First-principles data

| Formula | Space group | Method | Remark | Result |
|---|---|---|---|---|
| orthorhombic BeSiN2 | Pna21 | vdW-DF2 | - | conventional cell volume (Z = 4) 139.7 Å³ |
| TaHf2Cr4Mo | Pmmm | PBEsol | - | unit cell volume 118.2 Å³; number of atoms in the cell 8 |
| CsCl-type IrAl | - | PBE | - | volume of the unit cell (2 atoms) 27.40 Å³ |
| PdNi3Ge2Si2 | Pm | PBE | - | cell volume (8 atoms) 109.5 Å³; volume per atom 13.69 Å³ |
| BaGa(BO3)F2 | P63/m | r2SCAN | - | volume of the conventional unit cell (16 atoms) 198.7 Å³; volume per atom 12.42 Å³ |
| Li2YCu2Si2 | P63mc | r2SCAN | - | conventional cell volume 218.0 Å³; number of atoms in the cell 14; volume per atom 15.57 Å³ |
| HgS | P63mc | PBEsol | - | unit-cell volume (Z = 8) 405.8 Å³ |
| CrNbO4 | Cmmm | r2SCAN+U+rVV10 | - | unit-cell volume 129.4 Å³; number of formula units Z 2 |
| Sr4Ga3Al3O12Te | P-43n | r2SCAN | - | volume of the conventional unit cell (Z = 2) 859.3 Å³; volume per atom 18.68 Å³ |
| K2PdCdHgCl8 | Cm | r2SCAN | - | conventional cell volume (Z = 2) 679.6 Å³ |
| Li19Cu2Zn3Si8 | R3m | r2SCAN | - | cell volume V (hexagonal axes) 1312 Å³; number of formula units Z 3 |
| Nb14BeAl6C7 | P63/m | PBEsol | - | conventional cell volume (56 atoms) 795.8 Å³; volume per atom 14.21 Å³ |
| CsB3O5 | P212121 | r2SCAN | - | cell volume V (36 atoms) 490.7 Å³ |
| U3Os2NiAl3 | P-62m | r2SCAN | doubtful | volume of the unit cell (Z = 1) 164.4 Å³; volume per atom 18.27 Å³ |
| SnZn3Se4 | R3m | HSE06 | - | unit-cell volume (hexagonal axes) 628.1 Å³; number of atoms in the cell 24 |
| WMoO6 | P4/mmm | vdW-DF-cx | - | unit cell volume 111.1 Å³; number of atoms in the cell 8 |